Computed values

According to r2SCAN+U, Li2 Mn1 O4 Si1 (space group Pc) (600 K) has a median phonon mean free path for heat conduction of 22 nm, a median phonon group velocity (heat-carrying modes) of 3.4 km s⁻¹ and a median τ of heat-carrying phonons of 5.7 ps.
At the r2SCAN+U level, Ba5 Mn4 O21 Sm8 (space group I4/m) (600 K) shows a median phonon mean free path for heat conduction of 11 nm, a median phonon group velocity (heat-carrying modes) of 2.5 km s⁻¹ and a median τ of heat-carrying phonons of 4.0 ps.
At the DFT-r2SCAN level, In3 S6 Sc1 (space group R3) (600 K) shows a median phonon mean free path for heat conduction of 24 nm, a median phonon group velocity (heat-carrying modes) of 2.4 km s⁻¹ and a median τ of heat-carrying phonons of 8.0 ps.
According to r2SCAN+rVV10, Ag1 K2 P1 (space group Cmcm) (300 K) has a median phonon mean free path for heat conduction of 12 nm, a median phonon group velocity (heat-carrying modes) of 1.9 km s⁻¹ and a median τ of heat-carrying phonons of 6.1 ps.
According to r2SCAN+U, Fe1 O4 Ta1 (space group P2/c) (300 K) has a median phonon mean free path for heat conduction of 48 nm, a median phonon group velocity (heat-carrying modes) of 2.9 km s⁻¹ and a median τ of heat-carrying phonons of 13 ps.
At the DFT-r2SCAN level, Ge1 Li2 O4 Zn1 (space group Pc) (300 K) shows a median phonon mean free path for heat conduction of 110 nm, a median phonon group velocity (heat-carrying modes) of 3.1 km s⁻¹ and a median τ of heat-carrying phonons of 29 ps.
According to DFT-r2SCAN, Ba1 O4 Y2 (space group Pnma) (300 K) has a median phonon mean free path for heat conduction of 32 nm, a median phonon group velocity (heat-carrying modes) of 2.8 km s⁻¹ and a median τ of heat-carrying phonons of 10 ps.
According to DFT-r2SCAN, Ce1 Li2 N2 (space group P3̄m1) (300 K) has a median phonon mean free path for heat conduction of 31 nm, a median phonon group velocity (heat-carrying modes) of 3.6 km s⁻¹ and a median τ of heat-carrying phonons of 8.6 ps.
At the DFT-r2SCAN level, K2Nd2IrO7 (space group R-3c) (at 300 K) shows a median phonon mean free path for heat conduction of 38 nm, a median phonon group velocity (heat-carrying modes) of 2.3 km s⁻¹ and a median τ of heat-carrying phonons of 12 ps.
At the DFT-r2SCAN level, ZnPdO3 (space group R-3) (at 600 K) shows a median phonon mean free path for heat conduction of 24 nm, a median phonon group velocity (heat-carrying modes) of 3.2 km s⁻¹ and a median τ of heat-carrying phonons of 6.3 ps.
At the DFT-r2SCAN level, CuZn2MnSe4 (space group I-42m) (at 300 K) shows a median phonon mean free path for heat conduction of 120 nm, a median phonon group velocity (heat-carrying modes) of 2.1 km s⁻¹ and a median τ of heat-carrying phonons of 57 ps.
According to r2SCAN+rVV10, As2 Sr2 Zn1 (space group Cmc2₁) (300 K) has a median phonon mean free path for heat conduction of 19 nm, a median phonon group velocity (heat-carrying modes) of 2.2 km s⁻¹ and a median τ of heat-carrying phonons of 7.6 ps.
At the DFT-r2SCAN level, B1 Ca2 H1 N2 (space group Pnma) (300 K) shows a median phonon mean free path for heat conduction of 15 nm, a median phonon group velocity (heat-carrying modes) of 3.1 km s⁻¹ and a median τ of heat-carrying phonons of 4.2 ps.
According to DFT-r2SCAN, Al1 La3 S7 Zn1 (space group P6₃) (600 K) has a median phonon mean free path for heat conduction of 16 nm, a median phonon group velocity (heat-carrying modes) of 2.3 km s⁻¹ and a median τ of heat-carrying phonons of 7.0 ps.
At the r2SCAN+rVV10 level, ordered Sr₀.₈Ca₀.₂S (space group I4/mmm) (600 K) shows a median phonon mean free path for heat conduction of 23 nm, a median phonon group velocity (heat-carrying modes) of 2.7 km s⁻¹ and a median τ of heat-carrying phonons of 8.0 ps.
According to DFT-r2SCAN, matlockite-type BaHCl (300 K) has a median phonon mean free path for heat conduction of 16 nm, a median phonon group velocity (heat-carrying modes) of 1.9 km s⁻¹ and a median τ of heat-carrying phonons of 9.2 ps.
At the r2SCAN+rVV10 level, Mg2SnSiAs4 (space group I-4) (at 600 K) shows a median phonon mean free path for heat conduction of 110 nm, a median phonon group velocity (heat-carrying modes) of 2.4 km s⁻¹ and a median τ of heat-carrying phonons of 37 ps.
At the DFT-r2SCAN level, M-type GdTaO₄ (600 K) shows a median phonon mean free path for heat conduction of 8.9 nm, a median phonon group velocity (heat-carrying modes) of 2.7 km s⁻¹ and a median τ of heat-carrying phonons of 3.2 ps.
At the r2SCAN+U level, Ni1 O10 P2 Ti2 (space group P2₁/c) (300 K) shows a median phonon mean free path for heat conduction of 36 nm, a median phonon group velocity (heat-carrying modes) of 3.7 km s⁻¹ and a median τ of heat-carrying phonons of 8.8 ps.
At the DFT-r2SCAN level, rhombohedral LaOF (600 K) shows a median phonon mean free path for heat conduction of 10 nm, a median phonon group velocity (heat-carrying modes) of 2.8 km s⁻¹ and a median τ of heat-carrying phonons of 3.6 ps.
At the r2SCAN+U level, CaMnSi2O6 (space group C2/c) (at 600 K) shows a median phonon mean free path for heat conduction of 3.7 nm, a median phonon group velocity (heat-carrying modes) of 3.5 km s⁻¹ and a median τ of heat-carrying phonons of 1.3 ps.
According to r2SCAN+U, Cu1 Mn1 O8 P2 (space group P2₁/m) (600 K) has a median phonon mean free path for heat conduction of 3.2 nm, a median phonon group velocity (heat-carrying modes) of 2.6 km s⁻¹ and a median τ of heat-carrying phonons of 1.1 ps.
According to r2SCAN+rVV10, wurtz-stannite AgCd₂GaSe₄ (300 K) has a median phonon mean free path for heat conduction of 55 nm, a median phonon group velocity (heat-carrying modes) of 1.4 km s⁻¹ and a median τ of heat-carrying phonons of 31 ps.
According to DFT-r2SCAN, LaY(AsO4)2 (space group I-4) (at 300 K) has a median phonon mean free path for heat conduction of 27 nm, a median phonon group velocity (heat-carrying modes) of 3.1 km s⁻¹ and a median τ of heat-carrying phonons of 7.0 ps.
According to DFT-r2SCAN, Al1 Fe1 Gd3 S7 (space group P6₃) (300 K) has a median phonon mean free path for heat conduction of 12 nm, a median phonon group velocity (heat-carrying modes) of 2.4 km s⁻¹ and a median τ of heat-carrying phonons of 3.9 ps.
According to r2SCAN+rVV10, ordered HgGeAs₁.₅P₀.₅ (space group C2) (300 K) has a median phonon mean free path for heat conduction of 20 nm, a median phonon group velocity (heat-carrying modes) of 1.8 km s⁻¹ and a median τ of heat-carrying phonons of 13 ps.
At the DFT-r2SCAN level, Co3 Fe2 Ge1 (space group P3̄m1) (300 K) shows a median phonon mean free path for heat conduction of 26 nm, a median phonon group velocity (heat-carrying modes) of 2.5 km s⁻¹ and a median τ of heat-carrying phonons of 11 ps.
According to DFT-r2SCAN, Eu1 O6 Rh1 Sr3 (space group R3̄c) (300 K) has a median phonon mean free path for heat conduction of 25 nm, a median phonon group velocity (heat-carrying modes) of 2.8 km s⁻¹ and a median τ of heat-carrying phonons of 7.7 ps.
At the r2SCAN+rVV10 level, Br5 P1 Sr4 (space group C2/m) (300 K) shows a median phonon mean free path for heat conduction of 9.6 nm, a median phonon group velocity (heat-carrying modes) of 1.4 km s⁻¹ and a median τ of heat-carrying phonons of 7.1 ps.
According to r2SCAN+U, Al1 O8 V1 W2 (space group P2/c) (600 K) has a median phonon mean free path for heat conduction of 30 nm, a median phonon group velocity (heat-carrying modes) of 3.2 km s⁻¹ and a median τ of heat-carrying phonons of 7.4 ps.
According to DFT-r2SCAN, Be1 Ca2 O7 Si2 (space group P4̄2₁m) (300 K) has a median phonon mean free path for heat conduction of 18 nm, a median phonon group velocity (heat-carrying modes) of 3.9 km s⁻¹ and a median τ of heat-carrying phonons of 3.9 ps.
According to r2SCAN+U, Ca1 Fe2 O4 (space group Pnma) (300 K) has a median phonon mean free path for heat conduction of 26 nm, a median phonon group velocity (heat-carrying modes) of 3.9 km s⁻¹ and a median τ of heat-carrying phonons of 5.5 ps.